First-principles data

Compound & Space group & Method & ΔEf [eV/atom] \\
\hline
Pt₆Ge₂Si & P-62m & r2SCAN & -0.5 \\
Sr₄Rh₇P₆ & Im-3m & r2SCAN & -0.8 \\
SrLa₂F₈ & C2/m & vdW-DF-cx & -4.3 \\
Mg₃HgS₂Te₂ & P3m1 & PBEsol & -0.9 \\